{"formula": "Cs2AgVCl6", "sg": "C2/m", "xc": "r2SCAN+U+rVV10", "energy separation to the next valence band of the same spin [eV]": 0.00}
{"formula": "FeNa3Se3", "sg": "P21/c", "xc": "r²SCAN", "energy separation to the next valence band of the same spin [eV]": 0.01}
{"formula": "NpCeK2N4", "sg": "P2/m", "xc": "r²SCAN", "energy separation to the next valence band of the same spin [eV]": 0.24}
{"formula": "CrLa2O2Se2", "sg": "P-1", "xc": "r²SCAN", "energy separation to the next valence band of the same spin [eV]": 0.78}
{"formula": "LiV3O6", "sg": "P1", "xc": "r2SCAN+U", "energy separation to the next valence band of the same spin [eV]": 0.08}
{"formula": "PuTlCsO4", "sg": "Imma", "xc": "r²SCAN", "energy separation to the next valence band of the same spin [eV]": 0.03}
{"formula": "K2ZnCoF6", "sg": "Fm-3m", "xc": "r2SCAN+U", "energy separation to the next valence band of the same spin [eV]": 0.00}
{"formula": "FeI2Br", "sg": "Imm2", "xc": "r2SCAN+U+rVV10", "energy separation to the next valence band of the same spin [eV]": 0.30}